the bands' velocities (r²SCAN, with PBEsol's spin-orbit correction) predicts that HfTaZnGa4Si (space group Pmm2, no. 25) (spin-orbit: if heavy) has a bare plasma frequency from the r2SCAN functional, after any correction for spin-orbit effects of 3.32 eV.

the bands' velocities (r²SCAN, with PBEsol's spin-orbit correction) predicts that the Ta-Rh compound Ta5Rh (space group C2/m, no. 12) has a bare plasma frequency from the r2SCAN functional, after any correction for spin-orbit effects of 5.35 eV.